| Compound | Space group | Theory | Result |
|---|---|---|---|
| Na2Li2TeSe3 | P3m1 | GGA-PBE | unit cell volume 194.6 Å³; number of formula units Z 1 |
| tetragonal Sr$_2$FeO$_2$F$_2$ | I4/mmm | PET-OMat-S (machine-learned potential) | volume of the unit cell 214.9 Å³; number of formula units Z 2; volume per atom 15.35 Å³ |
| rhombohedral intermetallic LiMgZn$_3$Al | R3m | GGA-PBEsol | unit-cell volume (hexagonal axes) 288.1 Å³; number of atoms in the cell 18 |
| monoclinic MoWOF$_8$ | Cm | rVV10 | volume of the unit cell 339.8 Å³; number of formula units Z 2 |
| cubic intermetallic Zr$_3$Ga | Pm-3m | GGA-PBEsol | unit cell volume 79.29 Å³; number of formula units Z 1; volume per atom 19.82 Å³ |
| monoclinic barium aluminum selenide (BaAl$_4$Se$_7$) | Pc | vdW-DF3-opt2 | conventional cell volume (Z = 2) 626.2 Å³ |
| orthorhombic ruthenium palladium nickel silicide (RuPd$_4$NiSi$_3$) | Amm2 | GGA-PBEsol | unit cell volume (18 atoms) 239.5 Å³; volume per atom 13.30 Å³ |
| hexagonal antimony selenobromide (SbSeBr) | P6$_3$mc | HSE06+D3 | unit cell volume 181.7 Å³; number of formula units Z 2 |
| monoclinic ruthenium iridium tungsten oxide (RuIrW$_2$O$_{10}$) | Cm | PET-OMat-S (machine-learned potential) | volume of the conventional unit cell 378.2 Å³; number of atoms in the cell 28; volume per atom 13.51 Å³ |
| tetragonal calcium cobalt hydride (Ca$_2$CoH$_4$) | I4/mmm | r²SCAN | cell volume V 175.8 Å³; number of formula units Z 2 |
| rhombohedral intermetallic Ir$_3$In$_4$ | R-3m | r²SCAN | volume of the unit cell (hexagonal axes, 21 atoms) 389.8 Å³ |
| hexagonal intermetallic Ba$_5$NiBi$_3$ | P6$_3$/mcm | r²SCAN | conventional cell volume (Z = 2) 732.2 Å³ |
| tetragonal intermetallic MnCr$_3$Ga$_4$ | P4/mmm | GGA-PBEsol | cell volume V 105.1 Å³; number of formula units Z 1; volume per atom 13.14 Å³ |
| tetragonal intermetallic Al$_3$Sn | I4/mmm | GGA-PBE | unit cell volume (8 atoms) 157.4 Å³; volume per atom 19.67 Å³ |
| Ni4SiGe | Pmn21 | r2SCAN+rVV10 | cell volume V (12 atoms) 132.2 Å³ |
| orthorhombic intermetallic MoWFe$_8$ | Cmmm | r²SCAN | unit cell volume 247.5 Å³; number of formula units Z 2 |